[HSE06 with spin–orbit coupling] cesium aluminum molybdate (CsAlMo₂O₈) in P3̄m1, no. 164, p-type transport: Seebeck coefficient α for a doping density of 1e+18/cm³ at 300 K = 650 μV K⁻¹, Seebeck coefficient α for a doping density of 1e+19/cm³ at 300 K = 451 μV K⁻¹, Seebeck coefficient α for a doping density of 1e+20/cm³ at 300 K = 252 μV K⁻¹, Seebeck coefficient α for a doping density of 1e+21/cm³ at 300 K = 83 μV K⁻¹
[HSE06 with spin–orbit coupling] BaSr₂AsN in P4/mmm, no. 123, mobile electrons: Seebeck coefficient α for a doping density of 1e+18/cm³ at 300 K = -305 μV K⁻¹, Seebeck coefficient α for a doping density of 1e+19/cm³ at 300 K = -142 μV K⁻¹, Seebeck coefficient α for a doping density of 1e+20/cm³ at 300 K = -60 μV K⁻¹
[r2SCAN with spin–orbit coupling] NaCa2Si3O8(OH) in P-1, electrons: Seebeck coefficient α for a doping density of 1e+18/cm³ at 300 K = -399 μV K⁻¹, Seebeck coefficient α for a doping density of 1e+19/cm³ at 300 K = -209 μV K⁻¹, Seebeck coefficient α for a doping density of 1e+20/cm³ at 300 K = -66 μV K⁻¹
[HSE06 with spin–orbit coupling] Y₃AuO₆ in P1̄, no. 2, p-type transport: Seebeck coefficient α for a doping density of 1e+18/cm³ at 300 K = 642 μV K⁻¹, Seebeck coefficient α for a doping density of 1e+19/cm³ at 300 K = 446 μV K⁻¹, Seebeck coefficient α for a doping density of 1e+20/cm³ at 300 K = 261 μV K⁻¹, Seebeck coefficient α for a doping density of 1e+21/cm³ at 300 K = 119 μV K⁻¹